Computed values

With r2SCAN+rVV10 with HSE06 band edges, we obtain for the Ba₂BiSbO₆(0001)/Cu₂CdGeS₄(110) heterojunction a valence band offset (Ba₂BiSbO₆ relative to Cu₂CdGeS₄) of -0.48 eV.

Calculations on the LaSeF(101̄0)/YSF(101̄0) heterojunction with r2SCAN+rVV10 with HSE06 band edges yield a valence band offset (LaSeF relative to YSF) of 0.821 eV and a conduction band offset (LaSeF relative to YSF) of -0.264 eV.

Calculations on the YScO₃(110)/TeO₃(011̄2) heterojunction with r2SCAN+rVV10 with HSE06 band edges yield a valence band offset (YScO₃ relative to TeO₃) of 0.292 eV and a conduction band offset (YScO₃ relative to TeO₃) of 3.45 eV.

Calculations on the InN(0001)A/BaSe₃(100) heterojunction with r2SCAN+rVV10 with HSE06 band edges yield a valence band offset (InN relative to BaSe₃) of -0.20 eV and a conduction band offset (InN relative to BaSe₃) of -1.37 eV.

Calculations on the BiNbO₄(010)/Na₃P(0001) heterojunction with r2SCAN+rVV10 with HSE06 band edges yield a valence band offset (BiNbO₄ relative to Na₃P) of -2.10 eV.

Calculations on the BaTe₂(101)/Cs₂SnCl₆(100) heterojunction with r2SCAN+rVV10 with HSE06 band edges yield a valence band offset (BaTe₂ relative to Cs₂SnCl₆) of 3.62 eV and a conduction band offset (BaTe₂ relative to Cs₂SnCl₆) of 0.78 eV.

Calculations on Pnma SrCaSn(100) on R-3c AlF3(01-12) with r2SCAN+rVV10 with HSE06 band edges yield a valence band offset (SrCaSn relative to AlF₃) of 9.94 eV and a conduction band offset (SrCaSn relative to AlF₃) of -0.19 eV.

Calculations on the CeO₂(111)/BaTiSi₃O₉(0001) heterojunction with r2SCAN+rVV10 with HSE06 band edges yield a valence band offset (CeO₂ relative to BaTiSi₃O₉) of 0.258 eV and a conduction band offset (CeO₂ relative to BaTiSi₃O₉) of -1.33 eV.

With r2SCAN+rVV10, we obtain for F-43m InP(110) on F-43m AlAs(110) a valence band offset (InP relative to AlAs) of 0.21 eV.

Calculations on the AlP(111)A/TlInSe₂(100) heterojunction with r2SCAN+rVV10 with HSE06 band edges yield a valence band offset (AlP relative to TlInSe₂) of -1.81 eV.

Calculations on the AlInP₂(100) [zincblende (110)]/Ag₂SO₄(011) heterojunction with r2SCAN+rVV10 with HSE06 band edges yield a valence band offset (AlInP₂ relative to Ag₂SO₄) of 2.22 eV and a conduction band offset (AlInP₂ relative to Ag₂SO₄) of 1.24 eV.

Calculations on the AgInTe₂(110)/HgCdTe₂(112) [zincblende (110)] heterojunction, lattice match 3 with r2SCAN+rVV10 with dielectric-dependent hybrid r2SCAN band edges (remark: not checked against measurements) yield a valence band offset (AgInTe₂ relative to HgCdTe₂) of 0.06 eV and a conduction band offset (AgInTe₂ relative to HgCdTe₂) of 0.48 eV.